Simulation summary

crystal  space group  functional  result
rhombohedral In2Al5As4Sb3  R3m  HSE  unit cell volume (hexagonal axes, 42 atoms) 1138 Å³; volume per atom 27.10 Å³
monoclinic Na2ScSbS4  P2/m  MACE-MPA-0 (machine-learned potential)  volume of the unit cell 175.8 Å³; number of atoms in the cell 8; volume per atom 21.98 Å³
rock-salt BaO  Fm-3m  PET-OMAD-S (machine-learned potential)  cell volume (Z = 4) 167.3 Å³; volume per atom 20.91 Å³
monoclinic NaClF6  C2/m  r²SCAN  volume of the unit cell (Z = 2) 234.2 Å³; volume per atom 14.64 Å³
rhombohedral Pb2Si3  R-3m  DFT-LDA  volume of the unit cell (hexagonal axes) 775.0 Å³; number of atoms in the cell 30
tetragonal Ni5PTe2  I4/mmm  r²SCAN+rVV10  unit cell volume (Z = 2) 256.7 Å³; volume per atom 16.04 Å³
wurtzite SiGe  P63mc  PET-MAD-S 1.6 (machine-learned potential)  unit cell volume 85.62 Å³; number of formula units Z 2; volume per atom 21.41 Å³
cubic Hf3MoN6  Ia-3  r²SCAN  conventional cell volume (Z = 8) 973.6 Å³; volume per atom 12.17 Å³
tetragonal BaSnF4  P4/nmm  r²SCAN  unit-cell volume (12 atoms) 208.7 Å³
rhombohedral HgCdSTe  R3m  Stillinger-Weber (force field)  volume of the conventional unit cell (hexagonal axes, 24 atoms) 697.9 Å³
tetragonal La2MnRh3Ge4  P-4m2  r²SCAN  unit-cell volume (Z = 1) 188.1 Å³; volume per atom 18.81 Å³
tetragonal CrSnSbO6  P42nm  r²SCAN+U  conventional cell volume 202.1 Å³; number of atoms in the cell 18; volume per atom 11.23 Å³
tetragonal FeS  P4/nmm  PBE+D3(BJ)  cell volume 61.74 Å³; number of atoms in the cell 4
orthorhombic Y3Cu4Ge4  Immm  PET-OMat-S (machine-learned potential)  conventional cell volume (22 atoms) 389.8 Å³
trigonal Sn3S2Se4  P3m1  rVV10  unit cell volume (9 atoms) 232.7 Å³
monoclinic S18Cl2  C2  r²SCAN+D4  cell volume V (40 atoms) 1111 Å³; volume per atom 27.77 Å³